Computed values

We ran r2SCAN shifted to the HSE06 gap on Ag₃IF₂ [C2/m] and found that its refractive index at 589 nm nearly normal to the ab plane is 2.22, its refractive index n_b at 589 nm is 2.24 and its refractive index at 589 nm in a direction 4° from the a axis is 2.31.
We ran r2SCAN on CeBiOSe₂ [P4/nmm] and found that its occupation n_5d per Ce atom is 1.3, its centroid of the occupied Ce 5d PDOS (E_F = 0) is -4.35 eV, its occupation n_4f per Ce atom is 1.1, its centroid of the occupied Ce 4f PDOS (E_F = 0) is -0.67 eV, its occupation n_6s per Bi atom is 1.9 and its centroid of the occupied Bi 6s PDOS (E_F = 0) is -11.45 eV.